First-principles data

Q: What does r2SCAN with HSE06 band edges give for hydrogen at an interstitial site in monoclinic RbBS₃ in P2₁/c (optimal growth conditions for forming the defect)?
A: The formation energy with Fermi level in mid gap is 1.16 eV.

Task: estimate the HSE06 + SOC result for mobile electrons in orthorhombic CaSnO₃.
Answer: highest power factor over relaxation time (300 K) 2.6 ×10¹⁰ W/(m K² s), highest power factor over relaxation time (600 K) 7.2 ×10¹⁰ W/(m K² s) and highest power factor over relaxation time (900 K) 13 ×10¹⁰ W/(m K² s)

Task: estimate the r2SCAN meta-GGA result for rhombohedral Sr₂Ni₁₅Cu₂ in R-3m.
Answer: field gradient Vzz (Sr) 3.90 ×10²¹ V/m², field gradient's asymmetry (Sr) 0.00, quadrupole coupling size (Sr) 28.8 MHz, highest NQR line (Sr) 4.80 MHz, field gradient Vzz (Cu) 2.37 ×10²¹ V/m² and field gradient's asymmetry (Cu) 0.00

Task: estimate the GGA-PBEsol result for cubic ZrRu₂Sn in Fm-3m.
Answer: density of states within about 0.4 eV of the Fermi level 0.223 states/eV per atom

Q: What does r2SCAN meta-GGA give for hexagonal ZrCu₃Zn₂ in P6₃/mmc?
A: The field gradient Vzz (Zr) is -4.27 ×10²¹ V/m², the field gradient's asymmetry (Zr) is 0.00, the quadrupole coupling size (Zr) is 18.2 MHz, the highest NQR line (Zr) is 5.45 MHz, the field gradient Vzz (Zn) is 2.90 ×10²¹ V/m² and the field gradient's asymmetry (Zn) is 0.00.

Q: What does r2SCAN meta-GGA give for tetragonal HfFeGe in I4/mmm?
A: The states at the Fermi level per eV per atom of its element (Hf 5d) is 0.60, the states at the Fermi level per eV per atom of its element (Fe 3d) is 0.59, the states at the Fermi level per eV per atom of its element (Ge 4s) is 0.015 and the states at the Fermi level per eV per atom of its element (Ge 4p) is 0.14.

As measured, Cs2SnP2Se6 (P21/c) has a band gap of 2.06 eV (monoclinic).
Q: What does PBE0 give for monoclinic Cs₂SnP₂Se₆ in P2₁/c?
A: The calculated least direct gap is 3.52 eV.

Q: What does HSE06 hybrid DFT give for monoclinic Cu₃In₂GaSe₆ in C2?
A: The calculated least direct gap is 1.00 eV, the calculated band gap with spin-orbit coupling is 0.93 eV, the density is 5.57 g/cm³ and the energy above competing phases is 3 meV/atom.

Task: estimate the r2SCAN meta-GGA result for a dilute nitrogen-for-boron substitution in hexagonal TaB₂.
Answer: heat of solution at saturation 5.69 eV, change of volume 2.2 Å³ per solute atom and strongest binding with a neighbouring vacancy 0.93 eV

Q: What does r2SCAN meta-GGA give for triclinic LaCuW₂O₈ in P-1 (for T = 300 K)?
A: The cubic forces at classical thermal displacements percent of harmonic is 15, the four phonon percent of heat carrying phonons scattering is 15 and the tunnelling percent of conductivity is 18.

Task: estimate the r2SCAN + SOC result for ZrSe2 in P63mc (remark: The undoped crystal's own electrons and holes change the coefficient by 10 μV/K or more up to 10¹⁸ per cm³ at 600 K and up to 10¹⁹ at 900 K, and the second set's often at heavier doping and lower temperature too. Those values hang on the gap, and on giving electrons and holes the same relaxation time. r2SCAN usually makes a gap too narrow. HSE06 gives these bands a gap of 0.92 eV).
Answer: undoped Seebeck coefficient with scattering by density of states (600 K) 426 μV/K and undoped Seebeck coefficient with scattering by density of states (900 K) 265 μV/K

Q: What does rVV10 give for monoclinic Sn₃PtSSe₇ in Cm?
A: The shear modulus (Hill average) is 19.37 GPa, the Young's modulus (Hill average) is 49.72 GPa and the Poisson's ratio (Hill average) is 0.283.

Task: estimate the r2SCAN meta-GGA result for orthorhombic Sr₂InBi₅ in Cmmm.
Answer: density of states within about 0.2 eV of the Fermi level 0.586 states/eV per atom

Task: estimate the r2SCAN+SOC result for B2 CoGa.
Answer: density of states within about 0.2 eV of the Fermi level 0.617 states/eV per atom

Task: estimate the the Boltzmann equation for a metal (on r2SCAN's electron-phonon coupling, with PBEsol's spin-orbit correction) result for tetragonal Sc₂IrPt in P4/mmm (spin-orbit: if heavy).
Answer: phonon-limited resistivity at 300 K in r2SCAN, with any correction for spin-orbit coupling 12.68 μΩ cm, phonon-limited resistivity at 300 K along the best direction in r2SCAN, with any correction for spin-orbit coupling 7.58 μΩ cm, ratio of the highest to the lowest resistivity by direction in r2SCAN, with any correction for spin-orbit coupling 2.52, mean free path of electrons at 300 K in r2SCAN, with any correction for spin-orbit coupling 10.2 nm, Drude lifetime of the electrons at 300 K in r2SCAN, with any correction for spin-orbit coupling 12.5 fs and resistivity at 300 K of a square wire 8 nm wide in r2SCAN, with any correction for spin-orbit coupling 11.2 μΩ cm

Q: What does r2SCAN meta-GGA give for orthorhombic Hf₂IrPd in Cmcm?
A: The reflectance (450 nm) is 41 %, the reflectance (550 nm) is 47 %, the reflectance (633 nm) is 52 % and the reflectance (650 nm) is 52 %.

Q: What does r2SCAN+rVV10 give for P-4m2 InGaAs₂ (112) [zincblende (110)] covered by Ia-3d Y₃Al₅O₁₂ (110)?
A: The shortest distance across is 2.01 Å.

Task: estimate the r2SCAN meta-GGA result for TiMoN2 in P63/mmc.
Answer: density 7.33 g/cm³, energy above competing phases 201 meV/atom, cohesive energy 6.01 eV/atom and states at Fermi level 0.69 per eV per atom

Q: What does HSE06 + SOC give for mobile electrons in rhombohedral MgHgSeS in R3m?
A: The Seebeck coefficient at 900 K (doping 1e+18 per cm³) is -379 μV/K, the Seebeck coefficient at 900 K (doping 1e+19 per cm³) is -194 μV/K and the Seebeck coefficient at 900 K (doping 1e+20 per cm³) is -68 μV/K.

Q: What does MS-PBEl give for trigonal LaMgNi₂Ga₂ in P-3m1?
A: The energy of formation is -0.49 eV per atom.

Task: estimate the r2SCAN+rVV10 result for C17H18Br2N2O in C2/c.
Answer: energy above hull 261 meV/atom, cohesive energy 4.78 eV/atom and density 1.80 g/cm³

Q: What does r2SCAN meta-GGA give for rhombohedral BaPdPt₂In₄ in R-3m?
A: The elastic constant (C11) is 141 GPa, the elastic constant (C12) is 65.6 GPa, the elastic constant (C13) is 38.2 GPa, the elastic constant (C33) is 79.6 GPa, the elastic constant (C44) is 31.0 GPa and the elastic constant (C14) is -21.1 GPa.

Q: What does r2SCAN meta-GGA give for tetragonal YCu₂Ge₂ in I4/mmm?
A: The product of λ and the phonons' mean square energy in r2SCAN is 84 meV² and the logarithmic mean energy of the phonons that couple in r2SCAN is 14.5 meV.

Q: What does r2SCAN meta-GGA give for rhombohedral AuTiS₂ in R-3m?
A: The field gradient Vzz (Ti) is -3.42 ×10²¹ V/m², the field gradient's asymmetry (Ti) is 0.00, the quadrupole coupling size (Ti) is 20.4 MHz, the highest NQR line (Ti) is 4.38 MHz, the field gradient Vzz (S) is 6.78 ×10²¹ V/m² and the field gradient's asymmetry (S) is 0.00.

In the lab, Sc2S3 (Fddd) shows a band gap of 2.8 eV.
Task: estimate the AM05 result for Sc2S3 in R-3c.
Answer: calculated smallest direct gap 1.661 eV

Task: estimate the r2SCAN meta-GGA result for hexagonal HfNiCuAl in P6₃mc.
Answer: wavelength (dip in reflectance) 710 nm and reflectance (dip in reflectance) 34 %

Q: What does r2SCAN meta-GGA give for a tetragonal CaGd₂O₃(211) slab in I4/mmm?
A: The surface energy is 1.04 J/m².

Task: estimate the SevenNet-l3i5 (machine-learned potential) result for triclinic Ca₂V₂O₇ in P-1 (+2% biaxial strain parallel to (001)).
Answer: volume 14.1 Å³ per atom

Q: What does r2SCAN+D3(BJ) give for an aluminum-for-tin substitution in monoclinic Mg₃CdSn₂O₈ in C2/m (1 of 4 replaced) (remark: doubtful: it includes the strain energy of another functional's geometry)?
A: The substitution energy is -1.61 eV.

Q: What does r2SCAN meta-GGA give for KLiPO3F·H2O in P21/c?
A: The rms displacement at 298 K (K, a) is 0.147 Å, the rms displacement at 298 K (K, b) is 0.143 Å, the rms displacement at 298 K (K, c) is 0.141 Å, the rms displacement at 298 K (Li, a) is 0.127 Å, the rms displacement at 298 K (Li, b) is 0.132 Å and the rms displacement at 298 K (Li, c) is 0.126 Å.

Q: What does HSE06 hybrid DFT give for tantalum at an interstitial site in rhombohedral Sb₂Te₃?
A: The transition level above valence band (+3/+2) is 0.30 eV and the transition level below conduction band (+3/+2) is 0.15 eV.

Task: estimate the r2SCAN meta-GGA result for monoclinic Sr₈ZnIn₂ in C2/m.
Answer: log moment slope with log volume 0.68 and hydrostatic bulk modulus 18.1 GPa